DFT results

When a nearest-neighbor Cu_i–C_O pair in baddeleyite-type HfO2 is calculated with HSE (remark: the host may rearrange around C_O–Cu_i(-3); a level of C_O–Cu_i may be missing; shallow levels aren't counted), the lowest stable q is -3 e.
When Te on As's site next to Te on As's site in zinc-blende AlAs in F-43m is calculated with HSE (remark: the host may rearrange around Te_As–Te_As(0); shallow levels aren't counted), the lowest stable q is 0 e.
When a nearest-neighbor Si_La–N_O pair in hexagonal La2O3 in P-3m1, #164 is calculated with HSE (remark: shallow levels aren't counted), the lowest stable q is -2 e.
When a nearest-neighbor Hf_Al–F_O pair in alpha-Al2O3 is calculated with HSE (remark: some electrons of F_O–Hf_Al(-4) may be the host's own; shallow levels aren't counted), the lowest stable q is -4 e.
When a vacancy of O next to a vacancy of Y in cubic Y2O3 in Ia-3 is calculated with HSE (remark: shallow levels aren't counted), the lowest stable q is -3 e.
When a nearest-neighbor V_O–V_O pair in ZnO is calculated with HSE (remark: shallow levels aren't counted), the lowest stable q is 0 e.
We ran HSE on a nearest-neighbor V_W–Mo_W pair in tungstenite (WS2) in P63/mmc, #194 (remark: Mo_W–v_W(-3) may not be converged; shallow levels aren't counted) and found that its lowest stable q is -3 e.
We ran HSE on F on O's site next to Y on Ge's site in α-quartz GeO2 in P3121 (remark: shallow levels aren't counted) and found that its lowest stable q is -2 e.
We ran HSE on a nearest-neighbor Sn_Si–Ge_Si pair in alpha-quartz SiO2 in P3221, #154 (remark: the host may rearrange around Ge_Si–Sn_Si(-2); a lower state of Ge_Si–Sn_Si(-2) may be missing; shallow levels aren't counted) and found that its lowest stable q is -2 e.
When a nearest-neighbor P_Si–F_O pair in ZrSiO4 in I41/amd, #141 is calculated with HSE (remark: some electrons of F_O–P_Si(-4) may be the host's own; shallow levels aren't counted), the lowest stable q is -4 e.
When Cl on Se's site next to a vacancy of Zn in zinc-blende ZnSe in F-43m is calculated with HSE (remark: shallow levels aren't counted), the lowest stable q is -1 e.
When Al on B's site in h-BN in P63/mmc is calculated with HSE (remark: some electrons of Al_B(-2) may be the host's own; shallow levels aren't counted), the lowest stable q is -2 e.